Computed values

GGA-PBEsol run on Al₃As₈Ga₅ [R3m, no. 160], R3m chemical order, 25% hetero-pairs finished: volume = 22.8 Å³ per atom